Calculated properties

Calculations on LiPuI3 in P21/m with r2SCAN+rVV10 shifted to the HSE06 gap yield a n(0) of 3.16, a clamped-ion dielectric permittivity ε(∞) of 9.97, a real part of the complex refractive index at 589 nm of 1.99, a long-wavelength birefringence of 1.971, an optical birefringence at 589 nm of 0.314 and an E<sub>onset</sub> (direct absorption, α = 1/μm) of 0.47 eV.
With r2SCAN shifted to the HSE06 gap, we obtain for YNb<sub>3</sub>Se<sub>6</sub> in P6<sub>3</sub>/mcm, No. 193 a n(0) of 3.48, a clamped-ion dielectric permittivity ε(∞) of 12.1, a real part of the complex refractive index at 589 nm of 4.42, a long-wavelength birefringence of 0.533, an optical birefringence at 589 nm of 1.384 and an E<sub>onset</sub> (direct absorption, α = 1/μm) of 1.56 eV.
With r2SCAN+U shifted to the HSE06 gap, we obtain for BaFeH<sub>2</sub>P<sub>3</sub>O<sub>11</sub> in P1, No. 1 a n(0) of 1.69, a clamped-ion dielectric permittivity ε(∞) of 2.85, a real part of the complex refractive index at 589 nm of 1.72, a long-wavelength birefringence of 0.034, an optical birefringence at 589 nm of 0.036 and an Abbe's number of 35.
With r2SCAN+rVV10 shifted to the HSE06 gap, we obtain for C12H15Cl3 in P-1 a n(0) of 1.78, a clamped-ion dielectric permittivity ε(∞) of 3.15, a real part of the complex refractive index at 589 nm of 1.82, a long-wavelength birefringence of 0.168, an optical birefringence at 589 nm of 0.201 and an Abbe's number of 24.